Calculated properties

crystal & space group & theory & unit cell volume [Å³] & number of formula units Z \\
\hline
TiTaNb2Co4 & No. 38 & DFT-r2SCAN & 217.8 & 2 \\